Bi2CrS4 [C2/m] was studied in r2SCAN+rVV10, where its cell volume V equals 689.6 Å³, its number of formula units Z equals 4 and its volume per atom equals 24.63 Å³.